First-principles data

compound, symmetry, system, functional, substitution energy [eV]
orthorhombic Ir2Si, Pnma, "manganese incorporated on the silicon sublattice, sublattice concentration 1/8", r2SCAN+rVV10, 1.0
monoclinic CoNi7Ge4, Pm, "copper incorporated on the nickel sublattice (site 2 of 7), sublattice concentration 1/14", r2SCAN+rVV10, 0.7